Within r²SCAN+rVV10 shifted to the HSE06 gap, HoRb2TbTe4 [P2/m] is found to have an index of refraction at 589 nm for light polarized perpendicular to the ab-plane of 2.58, a RI at 589 nm (along a) of 2.87 and a refractive index n_b at 589 nm of 2.87. Within r²SCAN+rVV10 shifted to the HSE06 gap, Cs2NbI2Cl4 [I4/mmm] is found to have an ordinary refractive index at 589 nm of 1.83 and a refractive index along the c axis at 589 nm of 1.91. Cl4HgV2 [C2/m] was studied in r²SCAN+U+rVV10 shifted to the HSE06 gap, where its n(589 nm) nearly ⊥ bc equals 1.88, its refractive index n for 589 nm light polarised at 7° to the c axis equals 1.90 and its refractive index n_b at 589 nm equals 2.09. Within r²SCAN+rVV10 shifted to the HSE06 gap, Na3BaSr2Bi3 [Amm2] is found to have a RI at 589 nm (along a) of 3.37, a refractive index n_b at 589 nm of 4.44 and a refractive index along the c axis at 589 nm of 4.82. Within r²SCAN shifted to the HSE06 gap, Ba3Bi2O6 [I4/mmm] is found to have an ordinary refractive index at 589 nm of 2.60 and a refractive index along the c axis at 589 nm of 2.32. Within r²SCAN shifted to the HSE06 gap, BaCuInS3 [Cmcm] is found to have a RI at 589 nm (along a) of 2.87, a refractive index n_b at 589 nm of 2.60 and a refractive index along the c axis at 589 nm of 2.87. Within r²SCAN shifted to the HSE06 gap, Na2O7Pa2Pb [Imm2] is found to have a RI at 589 nm (along a) of 1.98, a refractive index n_b at 589 nm of 2.04 and a refractive index along the c axis at 589 nm of 2.02. BaAuF6 [C2/m] was studied in r²SCAN shifted to the HSE06 gap, where its index of refraction at 589 nm along a principal axis tilted 16° from a equals 1.68, its refractive index n_b at 589 nm equals 1.70 and its refractive index n for 589 nm light polarised at 29° to the c axis equals 1.94. Within r²SCAN+rVV10 shifted to the HSE06 gap, Cl3GeH3S [Cm] is found to have an index of refraction at 589 nm along a principal axis tilted 16° from a of 2.10, a refractive index n for 589 nm light polarised at 14° to the c axis of 2.14 and a refractive index n_b at 589 nm of 2.17. Within r²SCAN+rVV10 shifted to the HSE06 gap, P2PtRb2 [Cmcm] is found to have a RI at 589 nm (along a) of 2.82, a refractive index n_b at 589 nm of 3.23 and a refractive index along the c axis at 589 nm of 4.14. C6H17BClN [P21] was studied in r²SCAN+rVV10 shifted to the HSE06 gap, where its RI at 589 nm (along a) equals 1.61, its index of refraction at 589 nm for light polarized perpendicular to the ab-plane equals 1.62 and its refractive index n_b at 589 nm equals 1.65. Within r²SCAN shifted to the HSE06 gap, AmBiO6Ra2 [C2/m] is found to have a refractive index n for 589 nm light polarised at 54° to the c axis of 2.73, a refractive index n_b at 589 nm of 2.92 and an index of refraction at 589 nm along a principal axis tilted 19° from a of 4.78. Fe2Se2Tl [Cmcm] was studied in r²SCAN shifted to the HSE06 gap, where its RI at 589 nm (along a) equals 4.47, its refractive index n_b at 589 nm equals 3.75 and its refractive index along the c axis at 589 nm equals 3.23. Within r²SCAN+U shifted to the HSE06 gap, beta-As2Ni2O7 is found to have a refractive index n for 589 nm light polarised at 27° to the c axis of 1.87, an index of refraction at 589 nm along a principal axis tilted 39° from a of 1.88 and a refractive index n_b at 589 nm of 1.89. CuF5Mg [C2/c] was studied in r²SCAN shifted to the HSE06 gap, where its refractive index along a* (λ = 589 nm) equals 1.61, its refractive index n for 589 nm light polarised at 7° to the c axis equals 1.74 and its index of refraction at 7° to the b-axis for a wavelength of 589 nm equals 1.75. C5H11MnNO6 [Cc] was studied in r²SCAN+U+rVV10 shifted to the HSE06 gap, where its refractive index n for 589 nm light polarised at 52° to the c axis equals 1.54, its index of refraction at 589 nm along a principal axis tilted 20° from a equals 1.58 and its refractive index n_b at 589 nm equals 1.60.